[r²SCAN + spin-orbit coupling] ScWN₃ (R3c), holes: 600 K Seebeck coefficient when doped to 1e+18 carriers per cubic centimeter = 850 μV K⁻¹, 600 K Seebeck coefficient when doped to 1e+19 carriers per cubic centimeter = 652 μV K⁻¹, 600 K Seebeck coefficient when doped to 1e+20 carriers per cubic centimeter = 454 μV K⁻¹, 600 K Seebeck coefficient when doped to 1e+21 carriers per cubic centimeter = 256 μV K⁻¹
[r²SCAN+rVV10] SrSc₂O₂ (I4/mmm): ρ = 2.99 g/cm³, energy relative to competing phases = 160 meV/atom, cohesive energy = 5.67 eV/atom, Fermi-level density of states = 0.43 per eV per atom
[r2SCAN meta-GGA] NiSi (Pmmn): Ni root mean square displacement (1D RMSD) at 298 K = 0.071 Å, Si root mean square displacement (1D RMSD) at 298 K = 0.071 Å
[HSE06 hybrid DFT] yttrium hexaboride (Pm3̄m), +1% equibiaxial strain in (110): computed bandgap energy = 0.00 eV
[r2SCAN meta-GGA] hawleyite (cadmium sulfide), temp. 300 K: lattice heat conductivity = 15 W m⁻¹ K⁻¹, lattice thermal conductivity without isotope scattering = 16 W m⁻¹ K⁻¹, κL at 100 nm grain size = 6.3 W m⁻¹ K⁻¹, phonon thermal diffusivity = 9.8 mm²/s, volumetric heat capacity at constant volume = 1.52 MJ/(m³ K), anharmonic linewidth/frequency (heat-capacity-weighted, %) = 0.80; vs expt.: CdS (P63mc): thermal conductivity 0.2 W/(cm K) (300 K)
[r²SCAN shifted to the HSE06 gap] Ca₃OsO₆ (P2₁/c): index of refraction at 589 nm along a principal axis tilted 52° from a = 0.35, refractive index along the b axis at 589 nm = 1.45, refractive index at 589 nm at 17° to the c axis = 2.99
[r2SCAN meta-GGA] Pt₅GaSn (P4/mmm) (remark: metallic, and in good metals electrons carry most of the heat): ratio of bulk modulus to shear modulus = 2.88, longitudinal wave speed cL = 4.20 km s⁻¹, transverse speed of sound = 2.04 km s⁻¹, average speed of sound = 2.30 km s⁻¹, Debye characteristic temperature = 267 K, glass limit of κ_lat = 0.70 W m⁻¹ K⁻¹
[r²SCAN+U] Y-114 (Cmc2₁): net spin moment = 0.00 μB per atom
[r2SCAN meta-GGA] Pr2CoNiC2 (I41/amd) (remark: not an altermagnet): transport spin polarization for the optimal current direction = 0.00 %, maximum altermagnetic splitting ΔE_max = 0.00 eV, average AM spin splitting = 0.000 eV
[GGA-PBEsol] Cs₂WOBr₅ (I4mm) (remark: doubtful: a missing or small moment may come from starting with too little spin, or none): near-Fermi-level density of states (DOS, window half-width ≈ 0.2 eV) = 0.418 states/eV per atom
[r2SCAN meta-GGA] La₂Ag₆Zn (P3̄m1): interband ε2 at 0.5 eV = 71, interband ε2 at 0.75 eV = 48, interband ε2 at 1 eV = 38, interband ε2 at 1.25 eV = 30, interband ε2 at 1.5 eV = 25, interband ε2 at 2 eV = 11
[r2SCAN meta-GGA] Sc₃Hf₂AlRh₆ (Immm), -3.6% equibiaxial strain in (010): lowest Γ-point phonon frequency excluding acoustic modes (imaginary reported as negative) = 94.26 1/cm